Compound; Symmetry; System; Method; Result
C₂₄H₄₀N₂Si₂; P-1, triclinic; -; r²SCAN+rVV10; "electron DOS effective mass 6.6 m_e; 300 K effective density of conduction-band states N_C 4.3e+20 cm⁻³; energy difference between the first and second conduction bands 0.48 eV; hole eff. mass 5.6 m_e; hole DOS mass m_dh 9.9 m_e; effective density of states at the valence band edge at room temperature 7.8e+20 cm⁻³"
Hf₂Nb₂C₂SeS; P-6m2, hexagonal; 1 + 1 superlattice; mBEEF; volume per atom 14.5 Å^3/atom
CsTbSiS₄; P2₁2₁2₁, orthorhombic; -; r²SCAN+rVV10; "mean phonon frequency ⟨ω⟩ for Cs atoms 56 cm⁻¹; mean phonon frequency ⟨ω⟩ for Tb atoms 102 cm⁻¹; mean phonon frequency ⟨ω⟩ for Si atoms 403 cm⁻¹; mean phonon frequency ⟨ω⟩ for S atoms 245 cm⁻¹"
CrRhAs2; Pmn21; -; r²SCAN + spin-orbit coupling; magnetic polarization J (spin only) 0.48 T
dolomite-type BaTi(BO₃)₂; -; at 300 K; r2SCAN; "lattice thermal conductivity along the a axis 3.5 W/(m K); b-direction phonon thermal conductivity k_ph 3.5 W/(m K); κ_L along c 0.93 W/(m K)"
SrGa6; P4/mmm; -; BLYP; near-Fermi-level density of states (DOS, window half-width ≈ 0.2 eV) 0.346 states/eV per atom
Cd₃SeS₂; Fdd2, orthorhombic; -; r²SCAN+rVV10, for one domain at 0 K; absolute value of the piezoelectric charge constant d_33 along the c axis 0.0 pC/N
Ba₃SiO₅; I4/mcm, tetragonal; -; r2SCAN; E_form -3.16 eV atom⁻¹